First-principles data

Rb3Mn2InCl9 in #164 / r2SCAN+U+rVV10 / net magnetization 0.00 μ_B/atom
Ca5Ta4O15 in #164, electrons as charge carriers / HSE06 + SOC / peak relaxation-time-normalized power factor at 300 K 8.3 ×10¹⁰ W/(m K² s) / peak relaxation-time-normalized power factor at 600 K 25 ×10¹⁰ W/(m K² s) / peak relaxation-time-normalized power factor at 900 K 40 ×10¹⁰ W/(m K² s)
Mg2YLuAu4Zn4 in P2/m, 1 + 1 superlattice / vdW-DF-cx / computed band-gap energy 0.00 eV
SrCaSn in #62 / DFT (r2SCAN) / root-mean-square displacement of strontium atoms along a at 298 K 0.118 Å / √⟨u_b²⟩ of Sr at 298 K 0.127 Å / 298 K rms displacement ⟨u_c²⟩^(1/2) of strontium atoms 0.122 Å / root-mean-square displacement of calcium atoms along a at 298 K 0.122 Å / √⟨u_b²⟩ of Ca at 298 K 0.107 Å / 298 K rms displacement ⟨u_c²⟩^(1/2) of calcium atoms 0.110 Å
RbSrFeBr5 in #15 / r2SCAN+U+rVV10 / formation energy -1.67 eV atom⁻¹
ZrGaAl in #187 / DFT (r2SCAN) / formation energy -0.54 eV atom⁻¹
Na3As(0001) [P63/mmc] grown on Na3P(0001) [P63/mmc] / r2SCAN+rVV10 / ideal work of separation (W_sep) 0.820 J/m^2 / closest atomic contact across the interface 2.89 Å / dipole-induced potential shift at the interface 0.0268 eV
zinc orthosilicate in #148 / DFT (r2SCAN) / incompressibility 138 GPa
PbSe in P63mc / r2SCAN + SOC (remark: The undoped crystal's own electrons and holes change the coefficient by 10 μV/K or more up to 10¹⁸ per cm³ at 300 K, up to 10¹⁹ at 600 K and up to 10²⁰ at 900 K, and the second set's often at heavier doping and lower temperature too. Those values, of which some even have their sign reversed, hang on the gap, and on giving electrons and holes the same relaxation time. r2SCAN usually makes a gap too narrow. HSE06 gives these bands a gap of 0.11 eV) / 300 K intrinsic carrier concentration 1.6e+18 cm^-3 / 600 K intrinsic carrier concentration 1.1e+19 cm^-3 / 900 K intrinsic carrier concentration 3e+19 cm^-3
CuInHfS4 in Imma, holes / r2SCAN + SOC (remark: The undoped crystal's own electrons and holes change the coefficient by 10 μV/K or more up to 10¹⁸ per cm³ at 600 K and up to 10¹⁹ at 900 K, and the second set's often at heavier doping and lower temperature too. Those values, of which some even have their sign reversed, hang on the gap, and on giving electrons and holes the same relaxation time. r2SCAN usually makes a gap too narrow. HSE06 gives these bands a gap of 1.29 eV) / thermoelectric power (TEP) at 300 K with doping of 1e+18 per cubic centimetre 571 uV/K / thermoelectric power (TEP) at 300 K with doping of 1e+19 per cubic centimetre 378 uV/K / thermoelectric power (TEP) at 300 K with doping of 1e+20 per cubic centimetre 214 uV/K / thermoelectric power (TEP) at 300 K with doping of 1e+21 per cubic centimetre 92 uV/K
spinel manganese thiochromite in #227 / DFT (r2SCAN) / Mn 3d orbital occupancy per atom 5.3 / barycentre of the filled part of the Mn 3d band referenced to the valence band edge E_v -2.58 eV / Cr 3d orbital occupancy per atom 4.7 / barycentre of the filled part of the Cr 3d band referenced to the valence band edge E_v -2.01 eV / S 3p orbital occupancy per atom 4.8 / barycentre of the filled part of the S 3p band referenced to the valence band edge E_v -2.94 eV
Y6BiAs2Te3 in #12 / r2SCAN+rVV10 / abs(C_Q) for As 9.85 MHz / maximum arsenic nuclear quadrupole resonance (NQR) frequency 5.13 MHz